Calculations on Sr₂CuGa intermetallic (space group R3m, #160) with optB86b-vdW yield a unit cell volume (hexagonal axes, Z = 3) of 386.6 Å³ and a volume per atom of 32.22 Å³. Calculations on BaNb4O5F (space group P4/mmm) with r2SCAN yield a unit cell volume (Z = 1) of 146.6 Å³. Calculations on Pt₃Ni₅ intermetallic (space group P4/mmm, #123) with PBEsol yield a unit cell volume (Z = 1) of 98.22 Å³ and a volume per atom of 12.28 Å³. Calculations on LiNiGa2 (space group Fm-3m) with r2SCAN yield a unit cell volume (Z = 4) of 199.0 Å³. With r2SCAN, we obtain for Sc3GaAl3 (space group Imm2) a unit cell volume of 267.3 Å³, a number of formula units Z of 2 and a volume per atom of 19.09 Å³. Calculations on TaRu2 (space group P63/mmc) with r²SCAN+SOC yield a unit cell volume (6 atoms) of 89.85 Å³. With PBE, we obtain for CaZrPt6 (space group P4/mmm) a unit cell volume (Z = 1) of 134.8 Å³. Calculations on Ni₅Pb intermetallic (space group Cmmm, #65) with SevenNet-l3i5 (machine-learned potential) yield a unit cell volume of 153.7 Å³ and a number of atoms in the cell of 12. With r2SCAN, we obtain for LiCuMg2Te3 (space group Cmcm) a unit cell volume of 838.6 Å³ and a number of atoms in the cell of 28. Calculations on the tantalum phosphide TaP (space group P6̄m2, #187) with optB88-vdW yield a unit cell volume (Z = 1) of 32.14 Å³ and a volume per atom of 16.07 Å³. Calculations on C₄H₄N₈O₂ (space group P2₁/c, #14) with rVV10 yield a unit cell volume (Z = 2) of 356.1 Å³. Calculations on Cs2HgCl4 (space group Pnma) with SCAN yield a unit cell volume (Z = 4) of 997.9 Å³ and a volume per atom of 35.64 Å³.